First-principles data

* Cr3Si-type SnMo$_{3}$ (2 1 0): r2SCAN electron work function 4.3 eV
* In$_{4}$Ni$_{2}$Mg (10$\bar{1}$1) (R$\bar{3}$m, No. 166), 11.1 Å film: r²SCAN+rVV10 electron work function 4.0 eV
* Ni$_{7}$Zr$_{2}$ (1 1 0) (C2/m, No. 12), terminated by Ni over Zr, Ni and Ni: r2SCAN electron work function 3.6 eV
* LuPd2Si2 (I4/mmm), (001) surface, ending in half a plane of Si over Lu: r2SCAN electron work function 4.5 eV
* Y3NiPt2Zn3 (P-62m), (0001) surface, ending in Y3Ni over Pt2Zn3: r2SCAN electron work function 3.1 eV
* Rh$_{4}$Sc$_{5}$Si$_{10}$ (1 0 0) (P4/mbm, No. 127), terminated by Sc over Si: r2SCAN electron work function 3.7 eV
* Pd$_{4}$Mn (1 0 1) (I4/m, No. 87), terminated by Pd over Pd, Pd and Pd: r2SCAN electron work function 4.8 eV
* PtPbSe (1 0 0) (P2$_{1}$3, No. 198): r2SCAN electron work function 4.5 eV
* Rh$_{3}$Ir, (111) surface slab, about 11 Å thick, with Pt for the outermost Ir: LDA electron work function 5.6 eV
* Pd$_{2}$NdO$_{4}$ (2 1 1) (I4$_{1}$/a, No. 88), terminated by Pd over O: r2SCAN electron work function 4.5 eV
* WPt3Ni (C2/c), (001) surface, 8.8 Å film: r2SCAN electron work function 5.4 eV
* TlPdEr (11$\bar{2}$1) (P$\bar{6}$2m, No. 189), terminated by Pd over Tl: r2SCAN electron work function 4.1 eV
* VNbB (1 0 0) (I4/mmm, No. 139), 6.6 Å film: optB88-vdW electron work function 3.6 eV
* Zn$_{8}$TiZr$_{3}$ (0001) (R3m, No. 160), terminated by 3 Zn over Zr, Zn and Zr: r2SCAN electron work function 4.7 eV
* InCuRhCa$_{2}$ (1 1 0) (Imm2, No. 44), terminated by a half-occupied layer of In over Ca: r2SCAN electron work function 3.1 eV
* L10 AlMn (1 0 0): r2SCAN electron work function 4.1 eV
* Ta4Zn3 (P6/mmm), (10-11) surface, ending in Ta over Ta and Zn: r2SCAN electron work function 4.0 eV
* AlWTi$_{2}$ (1 1 0) (Fm$\bar{3}$m, No. 225): r2SCAN electron work function 4.5 eV
* Ru$_{4}$LaB$_{4}$ (3 1 0) (P4$_{2}$/n, No. 86): r2SCAN electron work function 4.1 eV
* VSe$_{2}$, Cl atom occupying a Se lattice site in a sheet, 1 in 24: LDA (remark: doubtful) electron work function 5.7 eV
* NiZrSi (0 0 1) (P4/nmm, No. 129), 6.3 Å film: TM electron work function 3.0 eV
* hexagonal AlPdY (0001), terminated by Pd$_{2}$Al$_{3}$ over Y$_{3}$Pd: r2SCAN electron work function 4.5 eV
* orthorhombic CoTe$_{2}$ (1 0 1): r2SCAN electron work function 4.7 eV
* NbScGe, (001) surface slab, about 7 Å thick (on the ordered crystal's own axes), with As for the outermost Sc: BEEF-vdW electron work function 4.4 eV